{"compound": "FeTeCl7", "space_group": "P1", "method": "vdW-DF2", "remark": "other calculations of this phase find no net moment", "total magnetic moment [μB/formula unit]": 5.00}
{"compound": "hexagonal UAl3C3", "space_group": "P63/mmc", "method": "r²SCAN", "remark": "the magnetic order is undecided", "total magnetic moment [μB/formula unit]": 2.55}
{"compound": "tetragonal UCoSb2", "space_group": "P4/nmm", "method": "HSE", "remark": "not the ground state", "total magnetic moment [μB/formula unit]": 3.22}
{"compound": "orthorhombic Be2Al2O5", "space_group": "C2221", "method": "r²SCAN", "total magnetic moment [μB/formula unit]": 0.00}
{"compound": "ErLuNi2Ga4", "space_group": "Amm2", "method": "GGA-PBEsol", "remark": "another spin order may be lower", "total magnetic moment [μB/formula unit]": 2.72}
{"compound": "hexagonal GeS2", "space_group": "P63mc", "method": "vdW-DF-cx", "total magnetic moment [μB/formula unit]": 0.00}
{"compound": "IrAu2", "space_group": "I4/mmm", "method": "MS2", "total magnetic moment [μB/formula unit]": 0.01}
{"compound": "CoMo3", "space_group": "C2/m", "method": "r²SCAN", "remark": "another spin order may be lower", "total magnetic moment [μB/formula unit]": 2.14}
{"compound": "trigonal NaLi2YP2", "space_group": "P-3m1", "method": "GGA-PBEsol", "total magnetic moment [μB/formula unit]": 0.00}
{"compound": "hexagonal Rb3VF5", "space_group": "P63/mcm", "method": "r2SCAN+U", "total magnetic moment [μB/formula unit]": 0.00}
{"compound": "Ba2H3(BH4)", "space_group": "P3m1", "method": "r²SCAN", "total magnetic moment [μB/formula unit]": 0.00}
{"compound": "W2RuN", "space_group": "P-6m2", "method": "r²SCAN", "total magnetic moment [μB/formula unit]": 0.00}
{"compound": "tetragonal WCo4Al3", "space_group": "I4/mmm", "method": "GGA-PBEsol", "remark": "another spin order may be lower", "total magnetic moment [μB/formula unit]": 2.92}
{"compound": "Ir5Bi", "space_group": "P4/nmm", "method": "r²SCAN", "total magnetic moment [μB/formula unit]": 0.00}
{"compound": "half-Heusler ZrCoSb", "method": "r²SCAN", "total magnetic moment [μB/formula unit]": 0.00}
{"compound": "rhombohedral LaPd3H6", "space_group": "R3", "method": "vdW-DF-cx", "total magnetic moment [μB/formula unit]": 0.00}
{"compound": "Tl2ZrCl6", "space_group": "Fm-3m", "method": "GGA-PBE", "total magnetic moment [μB/formula unit]": 0.00}
{"compound": "trigonal Fe9Al2Ge", "space_group": "P-3m1", "method": "HSE", "remark": "another spin order may be lower", "total magnetic moment [μB/formula unit]": 24.88}
{"compound": "rhombohedral ZnRhF6", "space_group": "R-3", "method": "optPBE-vdW", "total magnetic moment [μB/formula unit]": 1.00}
{"compound": "tetragonal SrMnP", "space_group": "P4/nmm", "method": "HSE", "remark": "other calculations of this phase find no net moment", "total magnetic moment [μB/formula unit]": 4.03}
{"compound": "orthorhombic KCr2F7", "space_group": "Cmmm", "method": "PBE+U", "total magnetic moment [μB/formula unit]": 0.00}
{"compound": "tetragonal PbZr2N2", "space_group": "P4/nmm", "method": "r²SCAN", "total magnetic moment [μB/formula unit]": 0.00}
{"compound": "hexagonal SrHg3", "space_group": "P63/mmc", "method": "r²SCAN", "total magnetic moment [μB/formula unit]": 0.00}
{"compound": "monoclinic Ag2CdSiTeS3", "space_group": "Cm", "method": "r²SCAN", "total magnetic moment [μB/formula unit]": 0.00}
{"compound": "Y2InSn3", "space_group": "Amm2", "method": "r2SCAN+rVV10", "total magnetic moment [μB/formula unit]": 0.00}
{"compound": "CsLiBe2I6", "space_group": "P1", "method": "r2SCAN+rVV10", "total magnetic moment [μB/formula unit]": 0.00}
{"compound": "trigonal Co2Ag3Cu", "space_group": "P3m1", "method": "BEEF-vdW", "remark": "another spin order may be lower", "total magnetic moment [μB/formula unit]": 3.37}
{"compound": "monoclinic Zn2Mn2TeO8", "space_group": "C2/m", "method": "r²SCAN", "total magnetic moment [μB/formula unit]": 0.00}
{"compound": "hexagonal MoVTe4", "space_group": "P-6m2", "method": "LDA", "total magnetic moment [μB/formula unit]": 0.62}
{"compound": "Li3B4O6N", "space_group": "R3", "method": "r²SCAN", "total magnetic moment [μB/formula unit]": 0.00}
{"compound": "tetragonal Ti5W3In2", "space_group": "P4/nmm", "method": "r²SCAN", "remark": "the magnetic order is undecided", "total magnetic moment [μB/formula unit]": 0.00}
{"compound": "tetragonal CoNi2Cu", "space_group": "I4/mmm", "method": "WC", "remark": "another spin order may be lower", "total magnetic moment [μB/formula unit]": 2.78}